First-principles data

We ran r2SCAN+rVV10 on cubic Li3NbS4 (space group No. 217) and found that its cell volume V (64 atoms) is 1081 Å³.
We ran HSE on triclinic CaCuGe3Pd2Sr (space group No. 1) and found that its cell volume (16 atoms) is 328.1 Å³ and its volume per atom is 20.51 Å³.
We ran r2SCAN+D3(BJ) on triclinic C4H8N2O2Se (space group No. 2) and found that its unit cell volume is 326.9 Å³ and its number of atoms in the cell is 34.
We ran HISS+SOC on trigonal Ag2Ge2LaSr (space group No. 164) and found that its unit cell volume (Z = 1) is 150.5 Å³.
We ran r²SCAN on monoclinic AlCuHg3O5 (space group No. 4) and found that its unit cell volume is 592.0 Å³, its number of formula units Z is 4 and its volume per atom is 14.80 Å³.
When monoclinic Pb2S2SeZn (space group No. 8) is calculated with GGA-PBE (remark: doubtful: the cell's symmetry or starting geometry may have kept it from a lower structure), the volume of the unit cell (12 atoms) is 300.4 Å³.
We ran PET-OMAD-S+D3(BJ) (machine-learned potential) on cubic GaMgRhTi (space group No. 216) and found that its volume of the unit cell is 227.8 Å³ and its number of atoms in the cell is 16.
We ran HSE on Nb2InB2 (space group Cmmm) and found that its unit cell volume (10 atoms) is 137.0 Å³.
We ran r²SCAN on tetragonal Al2LiNa2O12P3 (space group No. 142) and found that its unit cell volume is 1525 Å³ and its number of formula units Z is 8.
We ran r2SCAN+D4 on hexagonal BGaN2 (space group No. 187) and found that its unit cell volume (Z = 1) is 50.28 Å³.
When trigonal Al3Cu4Sn3 (space group No. 156) is calculated with GGA-PBEsol, the volume of the unit cell is 176.0 Å³ and the number of formula units Z is 1.
When triclinic Cu2HPS4 (space group No. 1) is calculated with PET-OMAD-S (machine-learned potential), the volume of the conventional unit cell is 128.9 Å³ and the number of formula units Z is 1.